## Pd5SnAs [P4/mmm], 119Sn Mössbauer spectrum
DFT (r2SCAN) results
δ_IS (Sn, rel. to CaSnO3 or SnO2): 1.56 mm/s
Sn Mössbauer ΔE_Q: -0.04 mm/s
principal EFG component V_zz at the Sn site: 0.46 ×10²¹ V/m²
asymmetry parameter η of the Sn EFG tensor: 0.00

## SnHPO3 [Cc], 119Sn Mössbauer spectrum
r2SCAN+rVV10 results
δ_IS (Sn, rel. to CaSnO3 or SnO2): 3.29 mm/s
Sn Mössbauer ΔE_Q: 2.05 mm/s
principal EFG component V_zz at the Sn site: -24.6 ×10²¹ V/m²
asymmetry parameter η of the Sn EFG tensor: 0.21

## NiAs-type PtSn, 119Sn Mössbauer resonance
DFT (r2SCAN) results
δ_IS (Sn, rel. to CaSnO3 or SnO2): 1.74 mm/s
Sn Mössbauer ΔE_Q: -0.50 mm/s
principal EFG component V_zz at the Sn site: 5.97 ×10²¹ V/m²
asymmetry parameter η of the Sn EFG tensor: 0.00

## La3NiSn [P63/mmc, #194], 119Sn Mössbauer resonance
DFT (r2SCAN) results
δ_IS (Sn, rel. to CaSnO3 or SnO2): 1.84 mm/s
Sn Mössbauer ΔE_Q: 0.43 mm/s
principal EFG component V_zz at the Sn site: -5.21 ×10²¹ V/m²
asymmetry parameter η of the Sn EFG tensor: 0.00

## BaPtSn [C2/m, #12], 119Sn Mössbauer resonance
DFT (r2SCAN) results
δ_IS (Sn, rel. to CaSnO3 or SnO2): 1.94 mm/s
Sn Mössbauer ΔE_Q: -1.30 mm/s
principal EFG component V_zz at the Sn site: 14.2 ×10²¹ V/m²
asymmetry parameter η of the Sn EFG tensor: 0.81

## C8H16O5Sn [C2/c, #15], 119Sn Mössbauer resonance
r2SCAN+rVV10 results
δ_IS (Sn, rel. to CaSnO3 or SnO2): 1.51 mm/s
Sn Mössbauer ΔE_Q: 4.72 mm/s
principal EFG component V_zz at the Sn site: -56.8 ×10²¹ V/m²
asymmetry parameter η of the Sn EFG tensor: 0.12

## Ca3Ir4Sn4 [I-43m], 119Sn Mössbauer spectrum
DFT (r2SCAN) results
δ_IS (Sn, rel. to CaSnO3 or SnO2): 1.63 mm/s
Sn Mössbauer ΔE_Q: 1.83 mm/s
principal EFG component V_zz at the Sn site: -22.1 ×10²¹ V/m²
asymmetry parameter η of the Sn EFG tensor: 0.00

## InSn2S3 [Immm, #71], 119Sn Mössbauer resonance
DFT (r2SCAN) results
δ_IS (Sn, rel. to CaSnO3 or SnO2): 3.78 mm/s
Sn Mössbauer ΔE_Q: 0.03 mm/s

## Ba4SnTe5 [I4, #79], 119Sn Mössbauer resonance
r2SCAN+rVV10 results
δ_IS (Sn, rel. to CaSnO3 or SnO2): 3.67 mm/s
Sn Mössbauer ΔE_Q: 0.90 mm/s
principal EFG component V_zz at the Sn site: -10.8 ×10²¹ V/m²
asymmetry parameter η of the Sn EFG tensor: 0.00

## RbMgSnTe3 [P21/m, #11], 119Sn Mössbauer resonance
r2SCAN+rVV10 results
δ_IS (Sn, rel. to CaSnO3 or SnO2): 2.80 mm/s
Sn Mössbauer ΔE_Q: -0.11 mm/s
principal EFG component V_zz at the Sn site: 1.28 ×10²¹ V/m²
asymmetry parameter η of the Sn EFG tensor: 0.19

## Ba7SnBi2O2 [I4/mmm, #139], 119Sn Mössbauer resonance
r2SCAN+rVV10 results
δ_IS (Sn, rel. to CaSnO3 or SnO2): 1.81 mm/s
Sn Mössbauer ΔE_Q: 0.05 mm/s
principal EFG component V_zz at the Sn site: -0.59 ×10²¹ V/m²
asymmetry parameter η of the Sn EFG tensor: 0.00

## BaPdSnSi2 [I4mm], 119Sn Mössbauer spectrum
DFT (r2SCAN) results
δ_IS (Sn, rel. to CaSnO3 or SnO2): 2.05 mm/s
Sn Mössbauer ΔE_Q: 0.49 mm/s
principal EFG component V_zz at the Sn site: -5.89 ×10²¹ V/m²
asymmetry parameter η of the Sn EFG tensor: 0.00

## Cs2AgSnCl6 [I4/mmm], 119Sn Mössbauer spectrum
r2SCAN+rVV10 results
δ_IS (Sn, rel. to CaSnO3 or SnO2): 2.89 mm/s
Sn Mössbauer ΔE_Q: -0.01 mm/s
principal EFG component V_zz at the Sn site: 0.09 ×10²¹ V/m²
asymmetry parameter η of the Sn EFG tensor: 0.00

## Tm2Au2Sn [P42/mnm], 119Sn Mössbauer spectrum
DFT (r2SCAN) results
δ_IS (Sn, rel. to CaSnO3 or SnO2): 1.93 mm/s
Sn Mössbauer ΔE_Q: -0.33 mm/s
principal EFG component V_zz at the Sn site: 4.01 ×10²¹ V/m²
asymmetry parameter η of the Sn EFG tensor: 0.00

## BaNiPdSn2 [I-4m2, #119], 119Sn Mössbauer resonance
DFT (r2SCAN) results
δ_IS (Sn, rel. to CaSnO3 or SnO2): 1.95 mm/s
Sn Mössbauer ΔE_Q: -1.10 mm/s
principal EFG component V_zz at the Sn site: 13.2 ×10²¹ V/m²
asymmetry parameter η of the Sn EFG tensor: 0.20

## CuSnSb2 [I-42d], 119Sn Mössbauer spectrum
r2SCAN+rVV10 results
δ_IS (Sn, rel. to CaSnO3 or SnO2): 2.12 mm/s
Sn Mössbauer ΔE_Q: -0.07 mm/s
principal EFG component V_zz at the Sn site: 0.85 ×10²¹ V/m²
asymmetry parameter η of the Sn EFG tensor: 0.00

## LiInSnSe4 [I-4, #82], 119Sn Mössbauer resonance
r2SCAN+rVV10 results
δ_IS (Sn, rel. to CaSnO3 or SnO2): 1.54 mm/s
Sn Mössbauer ΔE_Q: -0.15 mm/s
principal EFG component V_zz at the Sn site: 1.78 ×10²¹ V/m²
asymmetry parameter η of the Sn EFG tensor: 0.00

## Zr4SnS8 [R-3m, #166], 119Sn Mössbauer resonance
DFT (r2SCAN) results
δ_IS (Sn, rel. to CaSnO3 or SnO2): 3.91 mm/s
Sn Mössbauer ΔE_Q: 0.20 mm/s
principal EFG component V_zz at the Sn site: -2.40 ×10²¹ V/m²
asymmetry parameter η of the Sn EFG tensor: 0.00

## La6CoSn2 [Fm-3m, #225], 119Sn Mössbauer resonance
DFT (r2SCAN) results
δ_IS (Sn, rel. to CaSnO3 or SnO2): 1.78 mm/s
Sn Mössbauer ΔE_Q: 0.00 mm/s

## Ti5CoSn3 [P63/mcm, #193], 119Sn Mössbauer resonance
DFT (r2SCAN) results
δ_IS (Sn, rel. to CaSnO3 or SnO2): 1.70 mm/s
Sn Mössbauer ΔE_Q: 1.05 mm/s
principal EFG component V_zz at the Sn site: -11.9 ×10²¹ V/m²
asymmetry parameter η of the Sn EFG tensor: 0.62

## FrSnSbTe3 [P21/m, #11], 119Sn Mössbauer resonance
r2SCAN+rVV10 results
δ_IS (Sn, rel. to CaSnO3 or SnO2): 2.83 mm/s
Sn Mössbauer ΔE_Q: 0.82 mm/s
principal EFG component V_zz at the Sn site: -9.89 ×10²¹ V/m²
asymmetry parameter η of the Sn EFG tensor: 0.06

## MgIn4Sn [C2/c], 119Sn Mössbauer spectrum
DFT (r2SCAN) results
δ_IS (Sn, rel. to CaSnO3 or SnO2): 2.59 mm/s
Sn Mössbauer ΔE_Q: 0.79 mm/s
principal EFG component V_zz at the Sn site: -9.25 ×10²¹ V/m²
asymmetry parameter η of the Sn EFG tensor: 0.43

## BaMgPdSn2 [I-4m2, #119], 119Sn Mössbauer resonance
DFT (r2SCAN) results
δ_IS (Sn, rel. to CaSnO3 or SnO2): 1.95 mm/s
Sn Mössbauer ΔE_Q: 1.15 mm/s
principal EFG component V_zz at the Sn site: -12.7 ×10²¹ V/m²
asymmetry parameter η of the Sn EFG tensor: 0.74

## La3Ga3Al2SnO14 [P321, #150], 119Sn Mössbauer resonance
DFT (r2SCAN) results
δ_IS (Sn, rel. to CaSnO3 or SnO2): 0.10 mm/s
Sn Mössbauer ΔE_Q: 0.32 mm/s
principal EFG component V_zz at the Sn site: -3.83 ×10²¹ V/m²
asymmetry parameter η of the Sn EFG tensor: 0.00

## LaIr2SnGe [P4/nmm], 119Sn Mössbauer spectrum
DFT (r2SCAN) results
δ_IS (Sn, rel. to CaSnO3 or SnO2): 1.52 mm/s
Sn Mössbauer ΔE_Q: 0.49 mm/s
principal EFG component V_zz at the Sn site: -5.95 ×10²¹ V/m²
asymmetry parameter η of the Sn EFG tensor: 0.00

## LaPt4Sn2 [I4/mcm, #140], 119Sn Mössbauer resonance
DFT (r2SCAN) results
δ_IS (Sn, rel. to CaSnO3 or SnO2): 1.46 mm/s
Sn Mössbauer ΔE_Q: 0.81 mm/s
principal EFG component V_zz at the Sn site: -8.67 ×10²¹ V/m²
asymmetry parameter η of the Sn EFG tensor: 0.89

## CsScSn2Cl8 [P-3, #147], 119Sn Mössbauer resonance
r2SCAN+rVV10 results
δ_IS (Sn, rel. to CaSnO3 or SnO2): 4.00 mm/s
Sn Mössbauer ΔE_Q: 2.01 mm/s
principal EFG component V_zz at the Sn site: -24.2 ×10²¹ V/m²
asymmetry parameter η of the Sn EFG tensor: 0.00

## InSn(BF4)F2 [C2, #5], 119Sn Mössbauer resonance
r2SCAN+rVV10 results
δ_IS (Sn, rel. to CaSnO3 or SnO2): 3.46 mm/s
Sn Mössbauer ΔE_Q: 2.60 mm/s
principal EFG component V_zz at the Sn site: -29.7 ×10²¹ V/m²
asymmetry parameter η of the Sn EFG tensor: 0.60

## SrIrPdGaSn [P4/nmm, #129], 119Sn Mössbauer resonance
DFT (r2SCAN) results
δ_IS (Sn, rel. to CaSnO3 or SnO2): 1.90 mm/s
Sn Mössbauer ΔE_Q: 0.93 mm/s
principal EFG component V_zz at the Sn site: -11.3 ×10²¹ V/m²
asymmetry parameter η of the Sn EFG tensor: 0.00

## V5Sn [Cmmm, #65], 119Sn Mössbauer resonance
DFT (r2SCAN) results
δ_IS (Sn, rel. to CaSnO3 or SnO2): 1.47 mm/s
Sn Mössbauer ΔE_Q: -0.87 mm/s
principal EFG component V_zz at the Sn site: 9.55 ×10²¹ V/m²
asymmetry parameter η of the Sn EFG tensor: 0.79

## TlGaSnSe3 [Cmcm, #63], 119Sn Mössbauer resonance
r2SCAN+rVV10 results
δ_IS (Sn, rel. to CaSnO3 or SnO2): 3.83 mm/s
Sn Mössbauer ΔE_Q: -0.30 mm/s
principal EFG component V_zz at the Sn site: 3.61 ×10²¹ V/m²

## ScAgSn [F-43m, #216], 119Sn Mössbauer resonance
DFT (r2SCAN) results
δ_IS (Sn, rel. to CaSnO3 or SnO2): 1.66 mm/s
Sn Mössbauer ΔE_Q: 0.00 mm/s